Simulation summary

Cu1 Pd1 S3 Sb1 [P2$_1$2$_1$2$_1$], Pd-on-Sb antisite ($\mathrm{Pd_{Sb}}$), growth conditions most conducive to defect formation by r²SCAN with HSE06 band edges (remark: further charges may be stable) => formation energy with Fermi level in mid gap 1.04 eV
non-crystalline SiH (atomic ratio Si:H = 55:45, 1.650 g/cm3) by r²SCAN+rVV10 (remark: a learned potential made the glass; this method failed its lab check; its conductivities tend to be low) => Allen-Feldman thermal conductivity (600 K) 0.424 W/(m K)
TlSe-type TlInTe$_2$, mobile electrons by HSE06 with spin–orbit coupling => Seebeck coefficient at 900 K (doping 1e+18 per cm³) -523 μV/K, Seebeck coefficient at 900 K (doping 1e+19 per cm³) -439 μV/K, Seebeck coefficient at 900 K (doping 1e+20 per cm³) -248 μV/K, Seebeck coefficient at 900 K (doping 1e+21 per cm³) -84 μV/K
F6 Rb2 Sb1 Tl1 [R3] by r²SCAN shifted to the HSE06 gap with spin–orbit coupling => refractive index at 589 nm (across c) 1.68, refractive index at 589 nm (along c) 1.65
Br1 F2 Rb1 [P6$_3$/mmc] by r²SCAN => electron mass (in the ab plane) 1.7 m_e, electron mass (along c) 0.78 m_e
ordered Hf$_{0.5}$Ti$_{0.5}$Se$_2$ [P2/m], mobile electrons by r²SCAN with spin–orbit coupling (remark: The undoped crystal's own electrons and holes change the coefficient by 10 μV/K or more up to 10²⁰ per cm³ at 300 K, up to 10²⁰ at 600 K and up to 10²¹ at 900 K, and the second set's often at heavier doping and lower temperature too. Those values, of which some even have their sign reversed, hang on the overlap, and on giving electrons and holes the same relaxation time. r2SCAN can close a real gap. HSE06 gives these bands a gap of 0.27 eV) => highest power factor over relaxation time (with a coefficient of at least 100 microvolt per K, 300 K) 21 ×10¹⁰ W/(m K² s)
Fe9 Hf1 Zr2 [R-3m] by r²SCAN => net moment 1.5 μB/atom
Au1 Zn1 Zr2 [P4/mmm], neutral Zn monovacancy ($\mathrm{V_{Zn}}$), 32-atom simulation cell, with respect to the elemental phases by r²SCAN+SOC (remark: doubtful: it includes the strain energy of another functional's geometry) => defect formation energy 2.1 eV
Ti3VO8 [Pm] by PET-OMat-S (machine-learned potential) => bulk modulus 79 GPa
Fe1 Ni9 Si2 [P4/mmm] by r²SCAN => electrons per atom (filled shells, Fe 3d) 6.5, band centre from the Fermi level (filled shells, Fe 3d) -3.83 eV, electrons per atom (filled shells, Ni 3d) 8.8, band centre from the Fermi level (filled shells, Ni 3d) -2.32 eV, electrons per atom (filled shells, Si 3p) 3.1, band centre from the Fermi level (filled shells, Si 3p) -5.13 eV
Ca1 Cd1 Cl5 Rb1 [C2/c] by r²SCAN+rVV10 => volume 31 Å³/atom
ordered Hf$_{0.5}$Zr$_{0.5}$O$_2$ [Pc], Y substitutional on Zr adjacent to a Ti substitutional on Hf ($\mathrm{Y_{Zr}}$–$\mathrm{Ti_{Hf}}$), chemically ordered alloy by HSE06 (remark: shallow levels aren't counted) => lowest stable charge -3 e
Ge1 Hf1 Mn1 [I4/mmm] by r²SCAN with spin–orbit coupling => magnetic anisotropy constant 2.80 MJ/m³, magnetic anisotropy energy 0.88 meV per magnetic atom
C$_{10}$H$_{20}$O$_2$Si [P-1] by r²SCAN+rVV10 => energy above hull 123 meV/atom, cohesive energy 4.42 eV/atom, density 1.30 g/cm³
Sc2Te2.688Se0.312 [Fddd], random alloy by HSE06 => computed band gap 0.7 eV
Cu4AgBi [F-43m] by r²SCAN => plasma frequency 4.66 eV, rms Fermi velocity 8.66 ×10⁵ m/s, resistivity times mean free path 20.4 ×10⁻¹⁶ Ω m²